Simulation summary

[r2SCAN+rVV10] LaYS3 (lanthanum yttrium sulfide) [Pnma, #62] (remark: without LO-TO splitting): ω_max(Γ) = 345 cm⁻¹
[PET-OMat-S (machine-learned potential)] Ge2LaPtSn [I4mm, #107]: frequency of the lowest Γ-point optical mode (negative values denote imaginary frequencies) = 51.03 cm⁻¹